formula, space group, system, functional, remark, result
AuNiSn, P-62m, +1.6% biaxial strain in the (11-20) plane, r2SCAN, doubtful, total energy per atom referenced to zero strain 0.627 meV atom⁻¹
NbSnSb, Fddd, -, r2SCAN, -, absorption cross section per unit volume of a small sphere in water from 400 to 700 nm 8.4 μm²/μm³; absorption cross section per unit volume of a small sphere in water from 700 to 1350 nm 3.3 μm²/μm³
SrRhNiGa2, I-4m2, -, PBEsol, -, formation enthalpy -0.53 eV atom⁻¹
epsilon-indium sulphide, -, conduction electrons, HSE06+SOC, -, Seebeck coefficient at 600 K and a carrier concentration of 1e+18 cm⁻³ -302 uV/K; Seebeck coefficient at 600 K and a carrier concentration of 1e+19 cm⁻³ -129 uV/K
Y2ScIn, P4/mmm, -, r2SCAN, -, d ln M/d ln V 0.47
Yb2Cu3(TeO3)4Cl4, P-1, -, r2SCAN+U+rVV10, -, cell volume per atom 15.5 Å3/atom
C8H16FeN4Na2O4S2, P2_1/c, -, r2SCAN+rVV10 shifted to the HSE06 gap, -, threshold energy for direct absorption of 1 per micrometer 5.26 eV; computed E_onset − E_g 0.04 eV; threshold energy for direct absorption of 10 per micrometer 6.58 eV; coefficient of direct absorption for 589 nm light 0.00 per μm; ideal solar cell efficiency for a 0.5 μm thick absorber with direct absorption only 0.0 %
ZnCdAt4, I-4, 1 + 1 superlattice, r2SCAN, -, one-third of the trace of the high-frequency dielectric tensor 4.762; directionally averaged long-wavelength refractive index 2.182; n_e − n_o 0.045
WIrO4, Cmmm, -, LDA, -, computed band gap E_g 0.00 eV
NaTlBr2, R-3m, -, HSE06, -, computed band gap E_g 3.53 eV
YHfZrPt2AuSb4, I2_12_12_1, -, r2SCAN, -, total magnetic moment per atom 0.00 μ_B/atom
Cd3HgZn2Te6, Cm, +3% biaxial strain in the (100) plane, PBEsol, without LO-TO splitting, ω_max(Γ) 170 cm⁻¹
In3Ga3SbAs5, Pmm2, -, r2SCAN, -, lowest zone-center optical phonon frequency (negative if imaginary) 45.16 cm⁻¹
PtSe4, P2_1/c, at 300 K, r2SCAN+rVV10, -, median group speed of heat-carrying modes in the direction of best heat conduction 1.9 km/s; median lifetime of heat-carrying phonons along the direction of highest thermal conductivity 23 ps
GdNiIn, P-62m, -, r2SCAN, -, Gd atomic magnetic moment μ(Gd) 7.15 Bohr magnetons
GaBNP, P3m1, -, r2SCAN-L, -, cell volume per atom 12.2 Å3/atom
Ba3CaSe4, P4/mmm, -, LDA, -, bulk modulus B_0 46 GPa
CaFe5P3, Cmcm, -, r2SCAN, -, N(E_F) 0.40 per eV per atom
RbScO2, R-3m, at 300 K, r2SCAN, -, frequency below which phonons contribute 50% of κ_L in 100 nm grains 122 cm⁻¹; frequency below which phonons contribute 90% of κ_L in 100 nm grains 317 cm⁻¹
MgCdS2, P3m1, -, HSEsol, -, computed minimum direct band gap 2.966 eV; hole effective mass (harmonic mean over directions) 0.552 m₀
BaPdP2O7, Pnma, -, r2SCAN, -, elastic stiffness C44 20.1 GPa; elastic stiffness C55 35.6 GPa; elastic stiffness C66 17.7 GPa
NiAs-type titanium(II) selenide, -, "+2% biaxial strain in the (11-20) plane, other dimensions held", LDA, -, lowest zone-center optical phonon frequency (negative if imaginary) 167.2 cm⁻¹
a-Si0.63Al0.37O0.657N0.772, -, -, r2SCAN+rVV10, a learned potential made the glass, dens. 2.925 g cm⁻³; modulus of elasticity 179.168 GPa; avg. CN of cations 4.082; mean bond length 1.756 Å; formation energy per atom (E_form) -1.957 eV atom⁻¹
Y4PdZn3, P4/mmm, -, r2SCAN, -, mean Bader charge on yttrium atoms 1.52 e; mean Bader charge on palladium atoms -1.79 e; mean Bader charge on zinc atoms -1.43 e